K2U2TiS6 (space group C2/m, no. 12); HSE06; calculated Eg (direct): 0.74 eV
Fr2RbF3 (space group Immm, no. 71); HSE06; calculated Eg (direct): 6.49 eV; calculated band-gap energy (incl. SOC): 6.27 eV; calculated Eg^dir (with SOC): 6.36 eV